[r2SCAN+rVV10] C₁₁H₈BrNO₃ in No. 2: electric field gradient Vzz at N = -8.20 ×10²¹ V/m², EFG asymmetry parameter η at the N site = 0.05, N NQCC (absolute value) = 4.05 MHz, frequency of the uppermost N NQR line = 3.09 MHz, electric field gradient Vzz at Br = 73.4 ×10²¹ V/m², EFG asymmetry parameter η at the Br site = 0.05
[r²SCAN] Co2GeAs5 in C2/m: ΔHf = -0.2 eV atom⁻¹
[HSE06] NiWO4 in P2/c, +2% biaxial strain in the (010) plane: net spin moment = 0.3 μ_B/atom
[r²SCAN] La2Fe2Si2B in C2/m: PDOS(EF) of lanthanum 5d orbitals per eV per atom of La = 0.45, PDOS(EF) of lanthanum 4f orbitals per eV per atom of La = 0.047, PDOS(EF) of iron 3d orbitals per eV per atom of Fe = 0.51, PDOS(EF) of silicon 3p orbitals per eV per atom of Si = 0.11, PDOS(EF) of boron 2p orbitals per eV per atom of B = 0.11
[PBEsol+DMFT at 600 K] TcO₃ (technetium trioxide) in No. 62: DMFT magnetic-ion character of the band-edge states (lesser of the two edge values, 0 if there is no gap or a broad band defines it) = 0.00 %
[r²SCAN] Mg₂Cu₃Al in No. 194: colour parameter L* = 87, redness (a*) = -3, b* coordinate in CIELAB colour space = 0.00, C*ab = 3
[vdW-DF2] Cs₂ZnGe₃S₈ in No. 14 (remark: it relaxed far from the starting structure): length of lattice vector a = 7.491 angstrom, unit-cell parameter b = 17.668 angstrom, c = 15.532 angstrom, β = 124.45 degrees
[r²SCAN] NiCr₅S₈ in No. 2: elastic stiffness C45 = 3.2 GPa, elastic stiffness C46 = -0.9 GPa, elastic stiffness C56 = 7.5 GPa
[r²SCAN] Sr2Ga5Al3 in Ibam: reflectance (λ = 450 nm) = 63 %, reflectance (λ = 550 nm) = 58 %, reflectance (λ = 633 nm) = 57 %, reflectance (λ = 650 nm) = 57 %
[r²SCAN] BaPb₃(0001) slab in No. 166, 22.9 Å slab: average DOS within approximately ±0.2 eV of the Fermi level = 0.456 states/eV per atom
[r²SCAN] K₂ZnHfO₄ in No. 82: number of 2p electrons per oxygen atom in filled states = 5.1, centroid of the occupied O 2p PDOS (E_VBM = 0) = -1.61 eV
[HSE06] Fe₂Mo₂O₇(SeO₃)₂·H₂O in No. 15: largest sphere-integrated Fe moment magnitude = 4.01 μB, largest sphere-integrated O moment magnitude = 0.11 μB
[r²SCAN] BaGaBi₂ in No. 15: shear modulus G = 14 GPa, elastic modulus (E) = 37 GPa
[r2SCAN+rVV10] LiTaTe2 in P63/mmc: density = 8.22 g/cc, E_hull (compound itself excluded from the hull) = 60 meV/atom, E_coh per atom = 4.38 eV atom⁻¹
[HSE06] MgAl₂TiO₆ in No. 146: computed direct gap Eg,dir = 5.386 eV
[r²SCAN] Rb₂CdPd₃F₁₂ in No. 12: computed bandgap energy = 0.0 eV